Calculated properties

compound & symmetry & theory & result \\
\hline
Y6ZnAg & I4/mmm & MACE-MPA-0 (machine-learned potential) & conventional cell volume (16 atoms) 452.5 Å³; volume per atom 28.28 Å³ \\
Sb2 Sn2 Te5 & R3m & rev-vdW-DF2 & conventional cell volume (hexagonal axes, 27 atoms) 898.7 Å³ \\
C2 N3 Nb4 Ti1 & R3m & DFT (PBE) & conventional cell volume (hexagonal axes, Z = 3) 326.9 Å³ \\
CuAu-ordered AgInSe₂ & P-4m2 & DFT (PBEsol) & conventional cell volume (4 atoms) 108.9 Å³; volume per atom 27.22 Å³ \\